DFT results

We ran r2SCAN+rVV10 on a monoclinic vanadium(IV) telluride(10-1) slab (terminated by Te over V) and found that its shift of the outer Te atoms toward the vacuum, relative to the slab midplane is -0.07 Å.

We ran r²SCAN on CeHf7O16 (P-1) (at 300 K) and found that its 50% quantile of the κL-weighted phonon frequency distribution is 59 cm⁻¹ and its 90% quantile of the κL-weighted phonon frequency distribution is 175 cm⁻¹.

We ran r²SCAN on thallium(I) metavanadate (TlVO3) (Pbcm, No. 57) and found that its constant-volume specific heat capacity at 298 K is 0.320 J g⁻¹ K⁻¹.

We ran PBEsol on ordered Zn0.2Hg0.8Se0.2Te0.8 (P1, No. 1) and found that its atomic volume is 32.0 Å^3/atom.